DFT results

LaPuO5 (space group C2/c) was studied in r2SCAN meta-GGA, where its formation energy relative to the convex hull equals 52 meV atom⁻¹, its cohesive energy equals 5.98 eV per atom, its calculated density equals 6.53 g/cm^3 and its formation enthalpy with spin-orbit coupling equals -3.007 eV per atom.
Fr4NpO5 (space group I4) was studied in r²SCAN+U, where its formation energy relative to the convex hull equals 0.0 meV atom⁻¹ and its calculated density equals 7.80 g/cm^3.
Within r²SCAN+rVV10, CaAg2GeBr6 (space group C2/c) is found to have a formation energy relative to the convex hull of 31 meV atom⁻¹, a cohesive energy of 3.15 eV per atom and a calculated density of 4.60 g/cm^3.
PbCu4(AsO4)3 (space group P-1) was studied in r²SCAN+U, where its formation energy relative to the convex hull equals 0.0 meV atom⁻¹, its calculated density equals 5.85 g/cm^3 and its formation enthalpy with spin-orbit coupling equals -1.220 eV per atom.
Within r2SCAN meta-GGA, c-Zr3N4 is found to have a formation energy relative to the convex hull of 61 meV atom⁻¹, a cohesive energy of 6.92 eV per atom and a calculated density of 7.04 g/cm^3. As measured, Zr3N4 (I-43d) has a density of 7.15 g/cm³ (cubic (c-Zr3N4)).
Within r2SCAN meta-GGA, BaRhNbO6 (space group C2) is found to have a formation energy relative to the convex hull of 109 meV atom⁻¹, a cohesive energy of 5.60 eV per atom and a calculated density of 5.23 g/cm^3.
MgZnNiTi3O9 (space group P3) was studied in r²SCAN+U, where its formation energy relative to the convex hull equals 12 meV atom⁻¹ and its calculated density equals 4.71 g/cm^3.
RbCO2N5 (space group Cc) was studied in r2SCAN meta-GGA, where its formation energy relative to the convex hull equals 626 meV atom⁻¹, its cohesive energy equals 4.36 eV per atom and its calculated density equals 2.43 g/cm^3.
Ba2SrCaS4 (space group P2/m) was studied in r²SCAN+rVV10, where its formation energy relative to the convex hull equals 39 meV atom⁻¹, its cohesive energy equals 5.04 eV per atom and its calculated density equals 3.84 g/cm^3.
Within r2SCAN meta-GGA, Rb2NaAlH6 (space group Fm-3m) is found to have a formation energy relative to the convex hull of 0.0 meV atom⁻¹, a cohesive energy of 2.35 eV per atom and a calculated density of 2.66 g/cm^3.
Within r2SCAN meta-GGA, CeBe13 (space group Fm-3c) is found to have a formation energy relative to the convex hull of 0.0 meV atom⁻¹, a cohesive energy of 3.97 eV per atom and a calculated density of 3.12 g/cm^3. Measurements on CeBe13 (Fm-3c) find a density of 3.041 g/cm³ (X-ray density).
Ba2AlSe4 (space group P21/c) was studied in r²SCAN+rVV10, where its formation energy relative to the convex hull equals 0.0 meV atom⁻¹, its cohesive energy equals 4.53 eV per atom and its calculated density equals 4.83 g/cm^3.